First-principles data

| Compound | Symmetry | Method | Result |
|---|---|---|---|
| Ba2InO3F | P4/nmm | HSE | volume of the conventional unit cell 242.9 Å³; number of formula units Z 2 |
| NaGdO2 | R-3m | MACE-MPA-0 (machine-learned potential) | unit-cell volume (hexagonal axes) 176.5 Å³; number of formula units Z 3 |
| Ta2O5 | Pmmn | CHGNet 0.3.0 (machine-learned potential) | unit cell volume (Z = 2) 198.3 Å³ |
| SnGe6C | R3m | GFN1-xTB (tight binding) | unit cell volume (hexagonal axes, Z = 3) 523.6 Å³; volume per atom 21.82 Å³ |
| NaAcS2 | I41/amd | r2SCAN+rVV10 | cell volume (16 atoms) 435.8 Å³; volume per atom 27.24 Å³ |
| Nb3Ru5Ir4 | Pmmm | MACE-MPA-0 (machine-learned potential) | unit cell volume (12 atoms) 181.9 Å³ |
| L10 AgAu | P4/mmm | PBE+D3(BJ) | unit cell volume (2 atoms) 33.97 Å³; volume per atom 16.98 Å³ |
| VTiGe2Si2 | F222 | rev-vdW-DF2 | unit cell volume (Z = 4) 345.9 Å³ |
| V5W5Si6 | Cm | r²SCAN | unit cell volume (32 atoms) 437.8 Å³; volume per atom 13.68 Å³ |
| Zr3IrGa5 | P-62m | r²SCAN | unit cell volume (9 atoms) 155.9 Å³ |
| Al2AsSb | R3m | GGA-PBE | unit cell volume (hexagonal axes, 12 atoms) 321.0 Å³ |
| zincblende GaSb | - | GGA-PBEsol | unit-cell volume 228.5 Å³; number of formula units Z 4 |